When calcium beryllium oxide (CaBe3O4) (space group P-62c) is calculated with DFT-PBE, the cell volume V (Z = 2) is 160.1 Å³ and the volume per atom is 10.00 Å³.
When EuCo3Ag2 intermetallic (space group P6/mmm) is calculated with PET-OMat-S (machine-learned potential), the cell volume V is 102.1 Å³, the number of formula units Z is 1 and the volume per atom is 17.02 Å³.
We ran DFT-HSE06 on calcium scandium silver germanide (Ca2ScAg4Ge3) (space group P-4m2) and found that its cell volume V is 214.2 Å³, its number of atoms in the cell is 10 and its volume per atom is 21.42 Å³.
When bismuth telluroiodide (space group P3m1) is calculated with r2SCAN+D4, the cell volume V (3 atoms) is 117.1 Å³.
When lautite (CuAsS) (space group Pnma) is calculated with DFT (LDA), the cell volume V (Z = 4) is 221.4 Å³.
We ran DFT-r2SCAN on lead selenide (Pb3Se4) (space group C2/m) and found that its cell volume V is 426.3 Å³ and its number of atoms in the cell is 14.
When Si7Ge (space group Cm) is calculated with BLYP, the cell volume V is 353.1 Å³, the number of formula units Z is 2 and the volume per atom is 22.07 Å³.
We ran PET-OMat-S (machine-learned potential) on MnFe2PdNi8 intermetallic (space group P4mm) and found that its cell volume V is 138.1 Å³ and its number of atoms in the cell is 12.
When LaSeO3F (space group P21/m) is calculated with SevenNet-0 (machine-learned potential), the cell volume V (12 atoms) is 238.9 Å³.
We ran DFT-PBEsol on Ca2Cu2BiSb (space group P-4m2) and found that its cell volume V is 274.9 Å³, its number of formula units Z is 2 and its volume per atom is 22.91 Å³.
When C49 titanium disilicide (space group Cmcm) is calculated with DFT-PBE, the cell volume V (12 atoms) is 172.1 Å³.
We ran DFT-r2SCAN on strontium vanadium nickel arsenide (SrVNiAs2) (space group P4/nmm) and found that its cell volume V (10 atoms) is 195.3 Å³.
We ran r2SCAN+SOC on Mg3Cu2Tl intermetallic (space group P4/mmm) and found that its cell volume V is 108.3 Å³, its number of formula units Z is 1 and its volume per atom is 18.05 Å³.
When Hf2AuAl intermetallic (space group I4/mmm) is calculated with DFT-HSE06, the cell volume V is 149.8 Å³, the number of atoms in the cell is 8 and the volume per atom is 18.73 Å³.
We ran DFT-PBEsol on CaHfBi2 (space group C2/m) and found that its cell volume V is 229.8 Å³ and its number of formula units Z is 2.
When Ba2Ag4InSi3 (space group P-4m2) is calculated with PET-OMat-S (machine-learned potential), the cell volume V (10 atoms) is 235.0 Å³.